We ran r2SCAN+SOC on rhombohedral Ga2O7PbSb2 [R32] and found that its spin splitting ΔE_VB is 0.00 meV, its valence-band spin-splitting strength α_v is 0.08 eV Å and its conduction-band spin splitting is 33 meV.
When ScIr2Ga [P4/mmm] is calculated with r2SCAN (remark: metallic, and in good metals electrons carry most of the heat), the B/G is 2.74, the longitudinal sound velocity v_L is 4.74 km/s, the transverse elastic wave velocity v_t is 2.35 km/s, the v_m is 2.63 km/s, the Debye temperature is 318 K and the κ_L,min is 0.86 W/(m·K).
We ran r2SCAN on monoclinic S3Se2SiY6 [C2/m] and found that its elastic constant C11 is 150 GPa, its elastic constant C12 is 44.7 GPa, its elastic constant C13 is 60.9 GPa, its elastic constant C22 is 149 GPa, its elastic constant C23 is 61.3 GPa and its elastic constant C33 is 137 GPa.
We ran HSE06 on SrIn2CrBr6 [P-1] and found that its magnitude of the largest Cr magnetic moment within atomic spheres is 3.56 μ_B.
We ran r2SCAN on Ruddlesden–Popper Li2Nb2O7Sr [Cmcm] and found that its B/G is 1.56, its longitudinal sound velocity v_L is 6.89 km/s, its transverse elastic wave velocity v_t is 4.05 km/s, its v_m is 4.49 km/s, its Debye temperature is 588 K and its κ_L,min is 1.6 W/(m·K).
When tetragonal B2GaIr5Zn2 [P4/mbm] is calculated with r2SCAN, the shear modulus is 107 GPa, the elastic modulus is 282 GPa, the Poisson's ratio σ is 0.32, the volumetric mass density is 15.5 g/cm^3, the bulk modulus (K) is 256 GPa and the A_U is 0.21.
We ran r2SCAN with HSE06 band edges on Nd on Ag's site in BaAgSeF [P4/nmm] and found that its number of unpaired spins in the +2 charge state (4f electrons not counted) is 0.00, its number of unpaired spins in the +1 charge state (4f electrons not counted) is 1 and its number of unpaired spins in the 0 charge state (4f electrons not counted) is 0.00.
When cubic CdF6MgRb2 [Fm-3m] ((001) biaxial strain, ε_∥ = +2.25%, ε_⊥ = 0) is calculated with PBEsol (remark: without LO-TO splitting), the highest phonon wavenumber at q = 0 (without LO–TO splitting) is 454 cm-1.